DFT results

## ordered PbS0.75Se0.25 (space group No. 166)
DFT-LDA results
cell volume V (hexagonal axes): 602.2 Å³
number of atoms in the cell: 24

## In3Te (space group No. 44)
r²SCAN results
conventional cell volume: 237.5 Å³
number of atoms in the cell: 8

## NiCu4Al5 (space group No. 123)
r²SCAN results
unit cell volume (10 atoms): 126.5 Å³
volume per atom: 12.65 Å³

## PtSiS (space group No. 61)
HSE results
unit cell volume: 391.7 Å³
number of atoms in the cell: 24

## In3Al2PAs4 (space group Imm2)
SevenNet-0 (machine-learned potential) results
cell volume: 527.1 Å³
number of formula units Z: 2

## AgZnInS3 (space group Cm)
PET-OMat-S (machine-learned potential) results
volume of the unit cell (Z = 2): 281.4 Å³

## Sc2AlSe (space group No. 160)
r²SCAN results
conventional cell volume (hexagonal axes, 12 atoms): 257.0 Å³

## YScInN3 (space group No. 156)
GGA-PBEsol results
volume of the unit cell (6 atoms): 75.76 Å³

## KGa2F6 (space group No. 225)
r²SCAN results
unit cell volume: 510.1 Å³
number of atoms in the cell: 36

## Na7Mg8CdOF23 (space group No. 6)
r²SCAN results
cell volume V (40 atoms): 444.4 Å³

## Pd7InGe2 (space group I4/mmm)
r²SCAN results
unit cell volume (20 atoms): 323.6 Å³

## ordered Sn0.5Ge0.5S (space group No. 129)
DFT-LDA results
unit cell volume: 176.2 Å³
number of atoms in the cell: 8

## BaCaGa (space group No. 2)
BEEF-vdW results
cell volume V (Z = 2): 219.1 Å³

## ZnCo2Se4 (space group No. 227)
r²SCAN results
volume of the unit cell: 1035 Å³
number of formula units Z: 8

## BaAsF (space group No. 63)
GGA-PBEsol results
unit cell volume (Z = 4): 277.8 Å³

## Ta2Pt (space group I4/mcm)
GGA-PBEsol results
cell volume V (Z = 4): 207.5 Å³